{"formula": "SnSe2/In2Se3-tet heterobilayer", "xc": "HSE06 with r2SCAN's spin-orbit shift", "remark": "unreliable, as it has next to no gap", "calculated energy gap of In2Se3-tet [eV]": 1.50, "calculated energy gap of SnSe2 [eV]": 1.45}
{"formula": "MoSeTe on PtTeSe", "xc": "HSE06 with r2SCAN's spin-orbit shift", "calculated energy gap of PtTeSe [eV]": 1.131, "calculated energy gap of MoSeTe [eV]": 1.592}
{"formula": "WSeTe/MoSe2 heterobilayer", "xc": "HSE06 with r2SCAN's spin-orbit shift", "calculated energy gap of MoSe2 [eV]": 1.79, "calculated energy gap of WSeTe [eV]": 1.49}
{"formula": "SnS2/GeS heterobilayer", "xc": "HSE06 with r2SCAN's spin-orbit shift", "calculated energy gap of GeS [eV]": 2.38, "calculated energy gap of SnS2 [eV]": 2.46}
{"formula": "ZnPS3/HfS2 heterobilayer", "xc": "HSE06 with r2SCAN's spin-orbit shift", "calculated energy gap of HfS2 [eV]": 2.01, "calculated energy gap of ZnPS3 [eV]": 3.43}
{"formula": "Sb2Te3/SbI3 heterobilayer", "xc": "HSE06 with r2SCAN's spin-orbit shift", "calculated energy gap of SbI3 [eV]": 2.416, "calculated energy gap of Sb2Te3 [eV]": 0.718}
{"formula": "ZrSSe/WS2 heterobilayer", "xc": "HSE06 with r2SCAN's spin-orbit shift", "calculated energy gap of WS2 [eV]": 2.04, "calculated energy gap of ZrSSe [eV]": 1.38}
{"formula": "W0.75Mo0.25S2/ZrSe2 heterobilayer", "xc": "HSE06 with r2SCAN's spin-orbit shift", "calculated energy gap of ZrSe2 [eV]": 1.08, "calculated energy gap of W0.75Mo0.25S2 [eV]": 2.05}